Simulation summary

| Compound | Space group | System | Functional | Remark | Result |
|---|---|---|---|---|---|
| Ca3Ni6Sn5 | Immm | - | r²SCAN | - | avg. Bader vol. (Ca) 13.7 Å^3; avg. Bader vol. (Ni) 15.6 Å^3; avg. Bader vol. (Sn) 25.4 Å^3 |
| HfZrCoNi | Amm2 | - | PET-OMat-S (machine-learned potential) | - | formation enthalpy -0.45 eV atom⁻¹ |
| AuScO2 | R-3m | - | r²SCAN | - | volume per atom 13.8 Å³/atom |
| K6VP4 | P63mc | - | HSE | - | calculated bandgap energy 0.00 eV |
| Sr3YIn4 | P4/mmm | - | r²SCAN | - | mean net atomic charge of Sr from Bader analysis 1.27 e; mean net atomic charge of Y from Bader analysis 1.46 e; mean net atomic charge of In from Bader analysis -1.32 e |
| CaYRh4 | F-43m | - | r²SCAN | metallic, and in good metals electrons carry most of the heat | B/G ratio 2.47; longitudinal sound velocity v_L 5.25 km s⁻¹; transverse sound velocity 2.69 km s⁻¹; average acoustic velocity 3.02 km s⁻¹; Debye temp. 346 K; minimum phonon thermal conductivity 0.88 W/m-K |
| Hf2ZrO | Pnna | - | r²SCAN | - | L* value 76; CIELAB a* (+ red, − green) 0.00; CIELAB b* 1; C* (CIELAB color) 1 |
| Ti3InAl2 | P4/mmm | - | DFT-LDA | - | average DOS within approximately ±0.4 eV of the Fermi level 0.865 states/eV per atom |
| Rb2CrCl5·H2O | Pnma | - | r2SCAN+U and HSE06 | - | electronic part of the relative permittivity (ε_el) 2.70; ionic part of the relative permittivity 2.73; index of refraction (n) 1.64; birefringence 0.058; optical reflectivity at photon energies below E_g 0.059; electronic polarizability 21.3 Å³ per formula unit |
| C6H8Cl2O4Pb2 | P2_1/c | - | r2SCAN+rVV10 | - | number of electrons in occupied 2p states per C atom 2.7; VBM-referenced center of mass of the occupied C 2p partial DOS -4.75 eV; number of electrons in occupied 2p states per O atom 4.7; VBM-referenced center of mass of the occupied O 2p partial DOS -3.20 eV; number of electrons in occupied 3p states per Cl atom 5.5; VBM-referenced center of mass of the occupied Cl 3p partial DOS -1.63 eV |
| Zr3GaC | Pm-3m | - | HSE | - | bulk modulus 148 GPa |
| Sc11Nb3O24 | P1 | Fe incorporated on the Sc sublattice (Fe_Sc), site 1a at 0.53 0.28 0.18 | r2SCAN with HSE06 band edges | further charges may be stable | (3+/2+) thermodynamic transition level above the valence band edge 0.51 eV; (3+/2+) thermodynamic transition level below the conduction band edge 4.29 eV; (2+/+) thermodynamic transition level above the valence band edge 1.10 eV; (2+/+) thermodynamic transition level below the conduction band edge 3.70 eV; (+/0) thermodynamic transition level above the valence band edge 1.56 eV; donor ionization energy (+/0) 3.24 eV |